{"formula": "monoclinic LiTl2PaSe4", "sg": "P2/m", "xc": "r2SCAN+rVV10", "energy above hull (E_hull) [meV/atom]": 0.0, "cohesive energy (E_coh) [eV per atom]": 4.13, "density ρ [g/cm^3]": 7.30, "ΔHf (incl. SOC) [eV per atom]": -1.102}
{"formula": "Pnna GeAsSe(001) on Pm-3m KHgF3(100)", "xc": "r2SCAN+rVV10 with HSE06 band edges", "valence band offset of GeAsSe with respect to KHgF3 [eV]": -0.24, "conduction band offset of GeAsSe with respect to KHgF3 [eV]": -0.13}
{"formula": "monoclinic KNaCdO2", "sg": "C2/m", "xc": "mBJ", "computed minimum direct band gap [eV]": 3.229}
{"formula": "tetragonal LaPdIn4Ga2", "sg": "P4/mmm", "xc": "r²SCAN", "a [angstrom]": 4.588, "unit cell dimension c [angstrom]": 8.665, "density ρ [g/cm^3]": 7.683, "average distance from each atom to its closest neighbor [angstrom]": 2.756}
{"formula": "monoclinic FeNb2S6", "sg": "Cm", "case": "-1.6% strain applied along the [010] axis", "xc": "HSE06+D3", "longest Fe bond length in the first coordination shell [angstrom]": 2.305, "average transverse strain [%]": 0.390}
{"formula": "trigonal Co6PtNi2", "sg": "P-3m1", "xc": "PET-OMat-S (machine-learned potential)", "min. optical phonon freq. at Γ (imag. as negative) [cm-1]": 44.88}
{"formula": "SbAs3Se6", "sg": "P21/m", "case": "Ni on As's site, site 2e at 0.59 0.25 0.63", "xc": "r2SCAN+rVV10 with HSE06 band edges", "PL FWHM (300 K, hole capture, initial charge -3) [eV]": 0.31}
{"formula": "orthorhombic Nb2S5", "sg": "Pnma", "xc": "optB86b-vdW", "computed band gap Eg [eV]": 0.74}